Simulation summary

crystal  symmetry  case  theory  remark  computed lowest direct bandgap [eV]
Hf₂TiSe₆  C2/m, No. 12  nanosheet, 1 layer  rev-vdW-DF2  doubtful: the gap is so narrow that the bands may be crossed or inverted  0.057